Simulation summary

O₄₉Ta₂Ti₂₂ (space group Pmm2, no. 25) by r²SCAN+U → enthalpy of formation -3.3 eV/atom
ZnAc2O4 (space group I4/mmm), -0.5% biaxial strain in the (001) plane by r²SCANh → theoretical Eg^dir 4.221 eV
Ru₂VY (space group P4/mmm, no. 123) by r2SCAN → ruthenium electric field gradient (Vzz) 2.59 ×10²¹ V/m², ruthenium electric field gradient (EFG) asymmetry parameter 0.00, Ru quadrupolar coupling constant CQ (absolute value) 28.8 MHz, highest NQR transition frequency for Ru 8.65 MHz
Ba₂CaO₆U (space group Fm3̄m, no. 225) by mTASK (remark: doubtful) → orientationally averaged effective hole mass (harmonic average) 1.584 mₑ